ScCuAgF6 (C2/c) was studied in HSE06, where its calculated smallest direct gap equals 3.48 eV. P-type conduction in Th3P4-type Th3Sb4 was studied in r2SCAN + SOC (remark: The undoped crystal's own electrons and holes change the coefficient by 10 μV/K or more up to 10¹⁹ per cm³ at 300 K, up to 10²⁰ at 600 K and up to 10²⁰ at 900 K, and the second set's often at heavier doping and lower temperature too. Those values hang on the gap, and on giving electrons and holes the same relaxation time. r2SCAN usually makes a gap too narrow. HSE06 gives these bands a gap of 0.07 eV), where its thermopower at 900 K for a doping level of 1e+18 cm⁻³ equals 6 uV/K, its thermopower at 900 K for a doping level of 1e+19 cm⁻³ equals 17 uV/K, its thermopower at 900 K for a doping level of 1e+20 cm⁻³ equals 118 uV/K and its thermopower at 900 K for a doping level of 1e+21 cm⁻³ equals 129 uV/K. Within r2SCAN+rVV10, a RbN3(100) [I4/mcm]/Bi2Se3(0001) [R-3m] junction is found to have an interfacial work of separation of 0.22 J m-2, a minimum atom–atom distance between film and substrate of 3.24 Å and a dipole-induced potential shift at the interface of -0.13 eV. ScNpBr6 (C2/m) was studied in r2SCAN+rVV10, where its absolute value of the spin moment μS at the Np site (SOC included) equals 3.61 μB and its net spin moment with SOC equals 3.88 μB per formula unit. dibarium nitride (R-3m) was studied in r2SCAN+rVV10, where its E_exf equals 49.5 meV/Å², its energy of exfoliation equals 226 meV/atom, its Fermi-level DOS of the isolated layer equals 1.04 per eV per atom, its monolayer work function equals 3.23 eV and its vertical distance between the top and bottom atoms of a layer equals 3.00 Å. Within r2SCAN+rVV10, La2RhS (Cmcm) is found to have a second-order elastic constant C44 of 31.3 GPa, a second-order elastic constant C55 of 58.1 GPa and a second-order elastic constant C66 of 18.6 GPa. Dy2Ni2Al (Immm) was studied in r2SCAN (remark: metallic, and in good metals electrons carry most of the heat), where its bulk-to-shear modulus ratio equals 2.56, its longitudinal acoustic velocity equals 4.20 km s⁻¹, its shear sound velocity equals 2.13 km s⁻¹, its mean sound speed equals 2.39 km s⁻¹, its Debye temperature (ΘD) equals 269 K and its κ_min equals 0.68 W m⁻¹ K⁻¹. InSbTe3 (R3m) was studied in rev-vdW-DF2, where its calculated band gap of the free-standing monolayer equals 0.29 eV. Within r2SCAN, the (100) surface of NiPd3Si4 (P21/m) (ending in half a plane of Pd over Si) is found to have a specific surface energy of 1.9 J m-2. Within r2SCAN+U, Mn5MgO8 (I-4m2) is found to have a magnetic moment per atom of 0.4 μB/atom. In5Co2Zr4 (P2/m) was studied in r2SCAN, where its Zr 4d electron count per atom (filled states) equals 3.1, its EF-referenced center of mass of the occupied Zr 4d partial DOS equals -2.07 eV, its Co 3d electron count per atom (filled states) equals 7.8, its EF-referenced center of mass of the occupied Co 3d partial DOS equals -2.20 eV, its In 5s electron count per atom (filled states) equals 1.1 and its EF-referenced center of mass of the occupied In 5s partial DOS equals -5.90 eV. A 2D form of ordered In0.75Ga0.25Se0.75S0.25 (Pm) (2 layers) was studied in r2SCAN+D4, where its cleavage energy equals 0.2 J m-2. Within AM05, ordered LiCl0.5I0.25Br0.25 (I-4) (remark: doubtful) is found to have a hole effective mass mh* harmonically averaged over directions of 2.009 m_0. RbUP2O8 (P-3m1) was studied in r2SCAN+U, where its energy above hull (E_hull) equals 11 meV/atom and its crystallographic density Dx equals 3.99 g/cc. Within PBEsol, Ag substituting for Cu (Ag_{Cu}) (site 2 of 5) in Cu10ZrSr (Pmmm) (1 in 20) is found to have a density of states within about 0.4 eV of the Fermi energy of 0.547 states/eV per atom. Within PBEsol, Nb2VZn (P4/mmm) is found to have a frequency of the lowest Γ-point optical mode (negative values denote imaginary frequencies) of 132.8 cm^-1, a ρab (phonon-limited, 300 K) of 34.28 μΩ-cm, a ρc (phonon-limited, 300 K) of 43.93 μΩ-cm, an electron-phonon mass enhancement parameter λ of 0.899 and a mean free path le of conduction electrons at 300 K of 2.783 nm.